compound & system & theory & result \\
\hline
alpha-gallium mononitride & Ge replacing Ga neighboring As replacing N & HSE06 & binding energy (p-type limit, E$_F$ = E$_v$, positive if bound) -0.26 eV; binding energy (E$_F$ = E$_v$ + E$_g$/2, positive if bound) 0.15 eV; binding energy (n-type limit, E$_F$ = E$_c$, positive if bound) 0.15 eV; binding energy (neutral pair from neutral constituents, positive if bound) 0.15 eV \\
diamond cubic elemental silicon & interstitial Co neighboring a substitutional C atom & r²SCAN & binding energy (C$_{\mathrm{Si}}^{0}$ + Co$_{\mathrm{i}}^{1+}$ -> (C$_{\mathrm{Si}}$–Co$_{\mathrm{i}}$)$^{1+}$, positive if bound) -0.17 eV; binding energy (C$_{\mathrm{Si}}^{0}$ + Co$_{\mathrm{i}}^{0}$ -> (C$_{\mathrm{Si}}$–Co$_{\mathrm{i}}$)$^{0}$, positive if bound) 0.40 eV \\